DFT results

formula, space group, method, mean static relative permittivity ε_s, average polar optical phonon (POP) energy [meV], average phonon energy [meV]
SrAl2O4, P21, r2SCAN meta-GGA, 8.7, 51, 53